Calculated properties

Within DFT (r2SCAN), AuPt3CaB (P6/mmm) is found to have an energy above the convex hull of 0.0 meV atom⁻¹, a cohesion energy of 5.54 eV atom⁻¹, a DOS at the Fermi level of 0.25 per eV per atom, an unrenormalised electronic heat capacity coefficient of 3.48 mJ/(mol K²), a crystallographic density Dx of 13.85 g/cm^3 and a formation energy per atom including spin-orbit coupling of -0.724 eV atom⁻¹.
U3HgCs2S8 (Cm) was studied in r2SCAN+rVV10, where its energy above the convex hull equals 102 meV atom⁻¹, its cohesion energy equals 4.67 eV atom⁻¹, its DOS at the Fermi level equals 0.14 per eV per atom, its unrenormalised electronic heat capacity coefficient equals 4.8 mJ/(mol K²), its crystallographic density Dx equals 5.18 g/cm^3 and its formation energy per atom including spin-orbit coupling equals -1.471 eV atom⁻¹.